First-principles data

Calculations on interstitial H in ZnBe2S3 (Fdd2) with r2SCAN with HSE06 band edges yield an emission linewidth at room temperature for electron capture by the 0 charge state of 0.62 eV.

With LDA, we obtain for Ga2AlPSb2 (P3m1) (+2% biaxial strain in the (10-10) plane) an average DOS within approximately ±0.2 eV of the Fermi level of 0.048 states/eV per atom.

Calculations on CrHPO3·2H2O (P212121) with r2SCAN+U and HSE06 yield an ε_s of 4.8.

With GGA-PBEsol, we obtain for CsCuCdTe2 (Cmme, no. 67) a heat of formation of -0.47 eV atom⁻¹.